DFT-HSE06 run on HfTeS in P3m1 finished: calculated energy gap = 0.33 eV